DFT results

We ran r2SCAN on ZrZnAl2 (P4/mmm) and found that its ε_2^inter(3 eV) is 17 and its ε_2^inter(5 eV) is 14. We ran r2SCAN on Fe2NiPd (#139) and found that its ε_2^inter(0.5 eV) is 25, its ε_2^inter(0.75 eV) is 10, its ε_2^inter(1 eV) is 11, its ε_2^inter(1.25 eV) is 17, its ε_2^inter(1.5 eV) is 27 and its ε_2^inter(2 eV) is 23. We ran r2SCAN+rVV10 on Y8Si3Te3S (#166) and found that its ε_2^inter(3 eV) is 7.5 and its ε_2^inter(5 eV) is 7.7. When UVC2 (#62) is calculated with r2SCAN, the ε_2^inter(0.5 eV) is 62, the ε_2^inter(0.75 eV) is 45, the ε_2^inter(1 eV) is 37, the ε_2^inter(1.25 eV) is 26, the ε_2^inter(1.5 eV) is 22 and the ε_2^inter(2 eV) is 18.